First-principles data

We ran DFT (PBEsol) on Ag<sub>2</sub>FrRbTe<sub>2</sub> [P-3m1] and found that its conventional cell volume (6 atoms) is 211.2 Å³.
We ran MACE-MPA-0 (machine-learned potential) on V<sub>4</sub>W [R-3m] and found that its conventional cell volume (hexagonal axes) is 209.4 Å³ and its number of atoms in the cell is 15.
We ran r2SCAN meta-GGA on Pd5Au4Sn [P-4m2] and found that its conventional cell volume (20 atoms) is 327.8 Å³.
We ran TM on Al2SiTe [I-42d] and found that its conventional cell volume is 413.8 Å³ and its number of formula units Z is 4.